Q: What does DFT-r2SCAN give for Mn4ZrCaSi4 (P4/mmm)?
A: The E_above_hull is 44 meV/atom, the cohesion energy is 4.45 eV/atom, the density of states at the Fermi level is 0.36 per eV per atom, the band-structure Sommerfeld coefficient γ_band is 8.5 mJ/(mol K²) and the ρ is 5.03 g/cm^3.

Q: What does DFT-r2SCAN give for PrSO5H (P21/c)?
A: The heat capacity at 50 K and constant volume is 24.0 J/(mol K), the heat capacity at 100 K and constant volume is 57.6 J/(mol K), the heat capacity at 200 K and constant volume is 99.2 J/(mol K), the heat capacity at 298 K and constant volume is 125.6 J/(mol K), the heat capacity at 600 K and constant volume is 164.8 J/(mol K) and the heat capacity at 1000 K and constant volume is 181.6 J/(mol K).

Task: estimate the r2SCAN+U result for IrNiBiO6 (P42nm).
Answer: vibrational contribution to the entropy at 50 K 10.8 J/(mol K), vibrational contribution to the entropy at 100 K 42.3 J/(mol K), vibrational contribution to the entropy at 200 K 111.6 J/(mol K), vibrational contribution to the entropy at 298 K 172.8 J/(mol K), vibrational contribution to the entropy at 600 K 307.8 J/(mol K) and vibrational contribution to the entropy at 1000 K 416.7 J/(mol K)

Q: What does DFT-r2SCAN give for HgTh3C (Pm-3m)?
A: The E_above_hull is 72 meV/atom, the cohesion energy is 5.47 eV/atom, the density of states at the Fermi level is 0.67 per eV per atom, the band-structure Sommerfeld coefficient γ_band is 7.95 mJ/(mol K²), the ρ is 11.57 g/cm^3 and the ΔEf with SOC is -0.314 eV/atom.